First-principles data

bismuth gold tungsten oxide (BiAuW<sub>2</sub>O<sub>8</sub>) (#15) by r2SCAN => unit-cell volume 674.4 Å³, number of atoms in the cell 48
Pt5InSi (P4/mmm) by PBEsol => conventional cell volume 109.8 Å³, number of atoms in the cell 7, volume per atom 15.68 Å³
strontium tin sulfide (SrSnS<sub>3</sub>) (#160) by rev-vdW-DF2 => unit-cell volume (hexagonal axes, Z = 3) 361.8 Å³, volume per atom 24.12 Å³
NaPt4Si3 (P4/mmm) by r2SCAN => unit cell volume (Z = 1) 128.9 Å³
Ta-Pd-Pt compound Ta<sub>6</sub>PdPt (#200) by SCAN => volume of the unit cell (Z = 1) 134.3 Å³
MgHg<sub>4</sub>Se<sub>2</sub>Te<sub>3</sub> (#119) by r2SCAN => unit cell volume 645.2 Å³, number of formula units Z 2
Ba<sub>3</sub>Er<sub>2</sub>P<sub>4</sub>S<sub>16</sub> (#60) by r²SCAN+rVV10 => unit-cell volume (Z = 4) 2448 Å³
zirconium platinum silicide (ZrPtSi<sub>2</sub>) (#26) by PBEsol => unit cell volume (Z = 2) 129.6 Å³, volume per atom 16.20 Å³